Simulation summary

Task: estimate the r2SCAN+U result for Dy₂NiReO₆ (space group P2₁/c, #14).
Answer: unit cell volume 230.0 Å³ and number of formula units Z 2